Substitutional magnesium on the silicon site adjacent to an interstitial copper atom in α-quartz silica was studied in DFT-r2SCAN (remark: Mg_Si–Cu_i can rearrange into a lower defect; the host may rearrange around Mg_Si(0)), where its pair binding energy for Mg_{Si}⁰ + Cu_{i}⁺² -> (Mg_{Si}-Cu_{i})⁺² (positive = bound) equals 2.28 eV.

Al on Si's site next to Mg on Si's site in 4H-SiC (P63mc) was studied in DFT-HSE06, where its pair binding energy for p-type limit, EF = Ev (positive = bound) equals 0.22 eV, its pair binding energy for EF = Ev + Eg/2 (positive = bound) equals -0.70 eV, its pair binding energy for n-type limit, EF = Ec (positive = bound) equals -0.95 eV and its pair binding energy for neutral pair from neutral constituents (positive = bound) equals 0.54 eV.

Substitutional barium on the hafnium site adjacent to an interstitial fluorine atom in monoclinic hafnium oxide was studied in DFT-r2SCAN (remark: Ba_Hf–F_i can rearrange into a lower defect; the host may rearrange around Ba_Hf(0); F_i can rearrange into a lower defect), where its pair binding energy for Ba_{Hf}⁰ + F_{i}⁻¹ -> (Ba_{Hf}-F_{i})⁻¹ (positive = bound) equals 1.77 eV.